Calculations on cubic Co1 Cu1 Pt6 (#225) with r2SCAN yield an energy above the convex hull of 9 meV per atom, an atomization energy per atom of 5.47 eV/atom, a density of states at the Fermi level of 0.84 per eV per atom, a band-structure Sommerfeld coefficient γ_band of 15.76 mJ/(mol K²), a D_calc of 18.57 g/cm^3 and a formation energy with SOC of -0.094 eV/atom. Calculations on A15 V3As (Pm-3n) with PBEsol+DMFT yield an electronic specific heat coefficient Cel/T of 5.276 mJ/(mol K²). With r2SCAN+U, we obtain for tetragonal Ba1 Co1 Mn1 O5 Y1 (#99) an energy above the convex hull of 39 meV per atom, a density of states at the Fermi level of 0.11 per eV per atom, a band-structure Sommerfeld coefficient γ_band of 2.43 mJ/(mol K²) and a D_calc of 6.05 g/cm^3. Calculations on hexagonal Cu1 Y1 Zn4 (#187) (element: Zn) with r2SCAN, harmonic yield an ω_upper/ω_lower of the lowest phonon gap (r2SCAN, 1 if none) of 1, a zero-point energy (r2SCAN) of 26.7 meV per atom, an entropy of lattice vibrations at 298 K at the r2SCAN level of 218.4 J/(mol K), an average vibrational frequency of Zn (r2SCAN) of 149 cm^-1, a Zn-sublattice mean force constant at the r2SCAN level of 97 N/m and a 1D u_rms(Zn) at 0 K (r2SCAN) of 0.0451 Å. With r2SCAN, we obtain for BNbO4 (I41/amd) a 298.15 K entropy of 64.68 J/(mol K). With PET-OMAD-S (machine-learned potential), we obtain for Sr3BiO (Pm-3m) a lowest zone-center optical phonon frequency (negative if imaginary) of 77.36 cm^-1, an average linear thermal expansion coefficient at 300 K of 28.08 ×10⁻⁶ K⁻¹, an overall Grueneisen parameter (T = 300 K) of 2.164, an isobaric heat capacity Cp at T = 300 K of 126.65 J/(mol K) and a 298.15 K entropy of 211.05 J/(mol K). With PBEsol+DMFT, we obtain for cubic Cd1 Ga1 Ir1 Rh1 (#216) an electronic specific heat coefficient Cel/T of 3.044 mJ/(mol K²). Calculations on monoclinic In3 N3 Ta2 Zr4 (#15) with r2SCAN yield an energy above the convex hull of 94 meV per atom, an atomization energy per atom of 6.02 eV/atom, a density of states at the Fermi level of 0.38 per eV per atom, a band-structure Sommerfeld coefficient γ_band of 10.8 mJ/(mol K²), a D_calc of 9.30 g/cm^3 and a formation energy with SOC of -1.001 eV/atom. With r2SCAN, we obtain for monoclinic Mg1 O6 Ru1 Sr2 (#12) an energy above the convex hull of 0.0 meV per atom, an atomization energy per atom of 5.24 eV/atom, a density of states at the Fermi level of 0.37 per eV per atom, a band-structure Sommerfeld coefficient γ_band of 8.7 mJ/(mol K²) and a D_calc of 5.44 g/cm^3. Calculations on the (11-20) face of trigonal C2 Cr1 Mo3 N2 (#156) (4.2 Å thick film) with PBEsol+DMFT yield an electronic specific heat coefficient Cel/T of 21.560 mJ/(mol K²). With r2SCAN, we obtain for orthorhombic Al6 Cu1 Rh5 (#71) an energy above the convex hull of 35 meV per atom, an atomization energy per atom of 5.38 eV/atom, a density of states at the Fermi level of 0.30 per eV per atom, a band-structure Sommerfeld coefficient γ_band of 8.4 mJ/(mol K²) and a D_calc of 7.75 g/cm^3. Calculations on TiRhCoIn (I-4m2) with PBEsol+DMFT yield an electronic specific heat coefficient Cel/T of 21.820 mJ/(mol K²).